Simulation summary

1. Ba2PdAl3 (space group P63/mmc, #194): r2SCAN Pd quadrupolar coupling magnitude 82.9 MHz, Pd NQR frequency ν_NQR (highest line) 24.9 MHz, EFG tensor eigenvalue Vzz for Al -1.16 ×10²¹ V/m², EFG asymmetry parameter η at the Al site 0.40, Al quadrupolar coupling magnitude 4.11 MHz, Al NQR frequency ν_NQR (highest line) 1.20 MHz
2. Bi2Cu2O2TeSe (space group P4mm, #99): r2SCAN O quadrupolar coupling magnitude 0.703 MHz, O NQR frequency ν_NQR (highest line) 0.205 MHz, EFG tensor eigenvalue Vzz for Te 12.5 ×10²¹ V/m², EFG asymmetry parameter η at the Te site 0.00, EFG tensor eigenvalue Vzz for Se 0.53 ×10²¹ V/m², EFG asymmetry parameter η at the Se site 0.00
3. NbPd4In (space group C2/m, #12): r2SCAN In quadrupolar coupling magnitude 101 MHz, In NQR frequency ν_NQR (highest line) 16.3 MHz
4. SrMgPt (space group P4/nmm, #129): r2SCAN Mg quadrupolar coupling magnitude 1.19 MHz, Mg NQR frequency ν_NQR (highest line) 0.356 MHz
5. CaZrO3 (space group R-3c, #167): r2SCAN Zr quadrupolar coupling magnitude 13.4 MHz, Zr NQR frequency ν_NQR (highest line) 4.03 MHz, EFG tensor eigenvalue Vzz for O 1.77 ×10²¹ V/m², EFG asymmetry parameter η at the O site 0.27, O quadrupolar coupling magnitude 1.10 MHz, O NQR frequency ν_NQR (highest line) 0.324 MHz
6. BaCoP2O7 (space group P21/c, #14): r2SCAN+U Co quadrupolar coupling magnitude 85.8 MHz, Co NQR frequency ν_NQR (highest line) 16.8 MHz
7. CaTiIr2 (space group P4/mmm, #123): r2SCAN Ti quadrupolar coupling magnitude 7.36 MHz, Ti NQR frequency ν_NQR (highest line) 1.58 MHz
8. ScTiSe3 (space group C2/m, #12): r2SCAN Ti quadrupolar coupling magnitude 19.9 MHz, Ti NQR frequency ν_NQR (highest line) 4.11 MHz
9. CaPd3Si2 (space group P6/mmm, #191): r2SCAN Pd quadrupolar coupling magnitude 42.7 MHz, Pd NQR frequency ν_NQR (highest line) 11.5 MHz, EFG tensor eigenvalue Vzz for Si -4.05 ×10²¹ V/m², EFG asymmetry parameter η at the Si site 0.00
10. TiV2Se4 (space group Fdd2): r2SCAN V quadrupolar coupling magnitude 2.01 MHz, V NQR frequency ν_NQR (highest line) 0.405 MHz
11. SrGa3 (space group P63/mmc, #194): r2SCAN Ga quadrupolar coupling magnitude 2.48 MHz, Ga NQR frequency ν_NQR (highest line) 1.25 MHz
12. La5In2Ge2 (space group Cmce): r2SCAN Ge quadrupolar coupling magnitude 42.8 MHz, Ge NQR frequency ν_NQR (highest line) 7.12 MHz
13. MgNiIn (space group Pnma): r2SCAN Ni quadrupolar coupling magnitude 7.98 MHz, Ni NQR frequency ν_NQR (highest line) 4.19 MHz, EFG tensor eigenvalue Vzz for In 19.4 ×10²¹ V/m², EFG asymmetry parameter η at the In site 0.76, In quadrupolar coupling magnitude 362 MHz, In NQR frequency ν_NQR (highest line) 57.3 MHz
14. Ni2PdSb (space group Pmmn, #59): r2SCAN Pd quadrupolar coupling magnitude 24.1 MHz, Pd NQR frequency ν_NQR (highest line) 7.03 MHz, EFG tensor eigenvalue Vzz for Sb -2.08 ×10²¹ V/m², EFG asymmetry parameter η at the Sb site 0.73, Sb quadrupolar coupling magnitude 27.3 MHz, Sb NQR frequency ν_NQR (highest line) 7.54 MHz
15. Cu2ZnAlS4 (space group I-42m): r2SCAN Zn quadrupolar coupling magnitude 2.02 MHz, Zn NQR frequency ν_NQR (highest line) 0.606 MHz, EFG tensor eigenvalue Vzz for Al -0.18 ×10²¹ V/m², EFG asymmetry parameter η at the Al site 0.00, Al quadrupolar coupling magnitude 0.650 MHz, Al NQR frequency ν_NQR (highest line) 0.195 MHz
16. C15H10ClFO2S (space group P-1, #2): r2SCAN+rVV10 Cl quadrupolar coupling magnitude 68.4 MHz, Cl NQR frequency ν_NQR (highest line) 34.3 MHz, EFG tensor eigenvalue Vzz for F 27.4 ×10²¹ V/m², EFG asymmetry parameter η at the F site 0.15